DFT results

Task: estimate the r2SCAN result for Ti6Ru5Ga intermetallic (space group No. 71).
Answer: EFG Vzz (Ga) 1.03 ×10²¹ V/m², Ga quadrupolar asymmetry parameter ηQ 0.31, abs(CQ) for Ga 4.25 MHz and highest nuclear quadrupole resonance frequency of gallium 2.16 MHz

Task: estimate the r2SCAN result for BaZrTeO6 (space group P-31c).
Answer: EFG Vzz (Ba) -6.81 ×10²¹ V/m², Ba quadrupolar asymmetry parameter ηQ 0.00, abs(CQ) for Ba 38.9 MHz, highest nuclear quadrupole resonance frequency of barium 19.4 MHz, EFG Vzz (Zr) 7.31 ×10²¹ V/m² and Zr quadrupolar asymmetry parameter ηQ 0.00

Q: What does r2SCAN give for NbNiCu intermetallic (space group No. 187)?
A: The EFG Vzz (Nb) is 6.29 ×10²¹ V/m², the Nb quadrupolar asymmetry parameter ηQ is 0.00, the abs(CQ) for Nb is 48.7 MHz, the highest nuclear quadrupole resonance frequency of niobium is 8.11 MHz, the EFG Vzz (Ni) is 1.15 ×10²¹ V/m² and the Ni quadrupolar asymmetry parameter ηQ is 0.00.

Task: estimate the r2SCAN+rVV10 result for Rb2Te3 (space group Pnma).
Answer: EFG Vzz (Rb) 2.51 ×10²¹ V/m², Rb quadrupolar asymmetry parameter ηQ 0.78, abs(CQ) for Rb 8.10 MHz and highest nuclear quadrupole resonance frequency of rubidium 4.44 MHz

Q: What does r2SCAN give for LaPt2Sn intermetallic (space group No. 194)?
A: The EFG Vzz (La) is -7.54 ×10²¹ V/m², the La quadrupolar asymmetry parameter ηQ is 0.00, the abs(CQ) for La is 37.5 MHz, the highest nuclear quadrupole resonance frequency of lanthanum is 8.05 MHz, the EFG Vzz (Sn) is 12.1 ×10²¹ V/m² and the Sn quadrupolar asymmetry parameter ηQ is 0.00.

Task: estimate the r2SCAN+rVV10 result for La6GeAs2Te3 (space group No. 12).
Answer: EFG Vzz (Ge) 1.04 ×10²¹ V/m², Ge quadrupolar asymmetry parameter ηQ 0.47, abs(CQ) for Ge 4.92 MHz, highest nuclear quadrupole resonance frequency of germanium 0.805 MHz, EFG Vzz (As) 1.07 ×10²¹ V/m² and As quadrupolar asymmetry parameter ηQ 0.39

Q: What does r2SCAN+rVV10 give for K3Sc2VSe6 (space group C2/m)?
A: The EFG Vzz (Sc) is 0.30 ×10²¹ V/m², the Sc quadrupolar asymmetry parameter ηQ is 0.07, the abs(CQ) for Sc is 1.59 MHz, the highest nuclear quadrupole resonance frequency of scandium is 0.340 MHz, the EFG Vzz (V) is 7.16 ×10²¹ V/m² and the V quadrupolar asymmetry parameter ηQ is 0.05.

Task: estimate the r2SCAN result for the yttrium ruthenium silicide YRuSi (space group No. 62).
Answer: EFG Vzz (Si) 2.12 ×10²¹ V/m² and Si quadrupolar asymmetry parameter ηQ 0.33

Task: estimate the r2SCAN result for La3MgSn12 intermetallic (space group No. 123).
Answer: EFG Vzz (Mg) -0.10 ×10²¹ V/m², Mg quadrupolar asymmetry parameter ηQ 0.00, abs(CQ) for Mg 0.492 MHz and highest nuclear quadrupole resonance frequency of magnesium 0.148 MHz

Task: estimate the r2SCAN result for Rh4Ga3Ge (space group P4/mmm).
Answer: EFG Vzz (Rh) 2.36 ×10²¹ V/m², Rh quadrupolar asymmetry parameter ηQ 0.78, EFG Vzz (Ge) -2.92 ×10²¹ V/m², Ge quadrupolar asymmetry parameter ηQ 0.00, abs(CQ) for Ge 13.9 MHz and highest nuclear quadrupole resonance frequency of germanium 2.31 MHz

Q: What does r2SCAN give for Li5MgAu6 intermetallic (space group No. 10)?
A: The EFG Vzz (Mg) is 0.21 ×10²¹ V/m², the abs(CQ) for Mg is 0.991 MHz and the highest nuclear quadrupole resonance frequency of magnesium is 0.295 MHz.

Q: What does r2SCAN give for CaCoZnGa2 (space group P4/mmm)?
A: The EFG Vzz (Ga) is -16.3 ×10²¹ V/m², the Ga quadrupolar asymmetry parameter ηQ is 0.15, the abs(CQ) for Ga is 67.5 MHz and the highest nuclear quadrupole resonance frequency of gallium is 33.9 MHz.

Task: estimate the r2SCAN result for the iron palladium platinum phosphide FePd4PtP (space group No. 123).
Answer: EFG Vzz (Fe) 5.75 ×10²¹ V/m², Fe quadrupolar asymmetry parameter ηQ 0.00, EFG Vzz (P) 0.85 ×10²¹ V/m² and P quadrupolar asymmetry parameter ηQ 0.00

Q: What does r2SCAN+rVV10 give for Cs4HTeI (space group I4mm)?
A: The EFG Vzz (H) is -0.05 ×10²¹ V/m², the H quadrupolar asymmetry parameter ηQ is 0.00, the abs(CQ) for H is 0.0035 MHz, the highest nuclear quadrupole resonance frequency of hydrogen is 0.0026 MHz, the EFG Vzz (Te) is -1.98 ×10²¹ V/m² and the Te quadrupolar asymmetry parameter ηQ is 0.00.

Task: estimate the r2SCAN+U result for BiFeO5As (space group No. 2).
Answer: EFG Vzz (Bi) -72.7 ×10²¹ V/m², Bi quadrupolar asymmetry parameter ηQ 0.43, abs(CQ) for Bi 742 MHz, highest nuclear quadrupole resonance frequency of bismuth 122 MHz, EFG Vzz (Fe) 17.4 ×10²¹ V/m² and Fe quadrupolar asymmetry parameter ηQ 0.18

Q: What does r2SCAN give for Ti3CoZn intermetallic (space group No. 11)?
A: The EFG Vzz (Co) is -4.22 ×10²¹ V/m², the Co quadrupolar asymmetry parameter ηQ is 0.76, the abs(CQ) for Co is 42.9 MHz, the highest nuclear quadrupole resonance frequency of cobalt is 8.62 MHz, the EFG Vzz (Zn) is -5.24 ×10²¹ V/m² and the Zn quadrupolar asymmetry parameter ηQ is 0.64.

Task: estimate the r2SCAN result for Gd2BiO2 (space group I4/mmm).
Answer: EFG Vzz (Gd) 9.74 ×10²¹ V/m², Gd quadrupolar asymmetry parameter ηQ 0.00, abs(CQ) for Gd 299 MHz, highest nuclear quadrupole resonance frequency of gadolinium 150 MHz, EFG Vzz (Bi) -80.4 ×10²¹ V/m² and Bi quadrupolar asymmetry parameter ηQ 0.00

Task: estimate the r2SCAN result for Hf2TiIr3 intermetallic (space group No. 71).
Answer: EFG Vzz (Ti) -2.01 ×10²¹ V/m² and Ti quadrupolar asymmetry parameter ηQ 0.79

Task: estimate the r2SCAN result for ScPt2ZnGa2 intermetallic (space group No. 164).
Answer: EFG Vzz (Sc) -1.31 ×10²¹ V/m², Sc quadrupolar asymmetry parameter ηQ 0.00, abs(CQ) for Sc 6.95 MHz, highest nuclear quadrupole resonance frequency of scandium 1.49 MHz, EFG Vzz (Zn) -1.17 ×10²¹ V/m² and Zn quadrupolar asymmetry parameter ηQ 0.00

Task: estimate the r2SCAN result for C15 NbCr2 (space group Fd-3m).
Answer: EFG Vzz (Nb) 0.00 ×10²¹ V/m², EFG Vzz (Cr) -1.75 ×10²¹ V/m², Cr quadrupolar asymmetry parameter ηQ 0.00, abs(CQ) for Cr 6.33 MHz and highest nuclear quadrupole resonance frequency of chromium 3.17 MHz

Q: What does r2SCAN give for Rh2CdGa intermetallic (space group No. 123)?
A: The EFG Vzz (Rh) is 0.97 ×10²¹ V/m², the Rh quadrupolar asymmetry parameter ηQ is 0.00, the EFG Vzz (Cd) is 1.57 ×10²¹ V/m², the Cd quadrupolar asymmetry parameter ηQ is 0.00, the EFG Vzz (Ga) is -1.21 ×10²¹ V/m² and the Ga quadrupolar asymmetry parameter ηQ is 0.00.

Q: What does r2SCAN give for SrAu3Ga5 intermetallic (space group No. 63)?
A: The EFG Vzz (Sr) is 1.73 ×10²¹ V/m², the Sr quadrupolar asymmetry parameter ηQ is 0.31, the abs(CQ) for Sr is 12.7 MHz and the highest nuclear quadrupole resonance frequency of strontium is 2.11 MHz.

Task: estimate the r2SCAN result for Sc2Pt2In3Ga intermetallic (space group No. 8).
Answer: EFG Vzz (Ga) 5.80 ×10²¹ V/m², Ga quadrupolar asymmetry parameter ηQ 0.44, abs(CQ) for Ga 24.0 MHz and highest nuclear quadrupole resonance frequency of gallium 12.4 MHz

Task: estimate the r2SCAN result for Sr2Rb2TeO6 (space group No. 12).
Answer: EFG Vzz (Rb) -10.6 ×10²¹ V/m², Rb quadrupolar asymmetry parameter ηQ 0.22, abs(CQ) for Rb 34.4 MHz, highest nuclear quadrupole resonance frequency of rubidium 17.3 MHz, EFG Vzz (Sr) 11.0 ×10²¹ V/m² and Sr quadrupolar asymmetry parameter ηQ 0.27

Task: estimate the r2SCAN+rVV10 result for SnBi intermetallic (space group No. 129).
Answer: EFG Vzz (Bi) -13.0 ×10²¹ V/m², Bi quadrupolar asymmetry parameter ηQ 0.00, abs(CQ) for Bi 133 MHz and highest nuclear quadrupole resonance frequency of bismuth 22.1 MHz

Task: estimate the r2SCAN result for the niobium iron boride Nb2FeB2 (space group No. 65).
Answer: EFG Vzz (B) -0.13 ×10²¹ V/m², B quadrupolar asymmetry parameter ηQ 0.25, abs(CQ) for B 0.126 MHz and highest nuclear quadrupole resonance frequency of boron 0.064 MHz

Task: estimate the r2SCAN result for the titanium manganese germanide Ti8MnGe2 (space group No. 71).
Answer: EFG Vzz (Mn) 5.59 ×10²¹ V/m², Mn quadrupolar asymmetry parameter ηQ 0.34, abs(CQ) for Mn 44.6 MHz, highest nuclear quadrupole resonance frequency of manganese 13.1 MHz, EFG Vzz (Ge) -3.09 ×10²¹ V/m² and Ge quadrupolar asymmetry parameter ηQ 0.94

Q: What does r2SCAN+U give for the calcium yttrium titanium oxide Ca3YTi4O12 (space group No. 6)?
A: The EFG Vzz (Y) is -5.29 ×10²¹ V/m² and the Y quadrupolar asymmetry parameter ηQ is 0.14.

Q: What does r2SCAN+U give for NiGdB5O10 (space group No. 14)?
A: The EFG Vzz (Gd) is -25.4 ×10²¹ V/m², the Gd quadrupolar asymmetry parameter ηQ is 0.46, the abs(CQ) for Gd is 779 MHz, the highest nuclear quadrupole resonance frequency of gadolinium is 403 MHz, the EFG Vzz (Ni) is 4.22 ×10²¹ V/m² and the Ni quadrupolar asymmetry parameter ηQ is 0.54.

Task: estimate the r2SCAN+rVV10 result for Pt2GeBi3 (space group No. 6).
Answer: EFG Vzz (Ge) 8.75 ×10²¹ V/m², Ge quadrupolar asymmetry parameter ηQ 0.61, abs(CQ) for Ge 41.5 MHz and highest nuclear quadrupole resonance frequency of germanium 6.70 MHz

Task: estimate the r2SCAN result for the calcium copper zinc silicide CaCuZnSi2 (space group No. 119).
Answer: EFG Vzz (Si) 0.81 ×10²¹ V/m² and Si quadrupolar asymmetry parameter ηQ 0.53

Q: What does r2SCAN give for NaLiRuO3 (space group C2/m)?
A: The EFG Vzz (Na) is -0.50 ×10²¹ V/m², the Na quadrupolar asymmetry parameter ηQ is 0.21, the abs(CQ) for Na is 1.25 MHz, the highest nuclear quadrupole resonance frequency of sodium is 0.627 MHz, the EFG Vzz (Ru) is 8.66 ×10²¹ V/m² and the Ru quadrupolar asymmetry parameter ηQ is 0.00.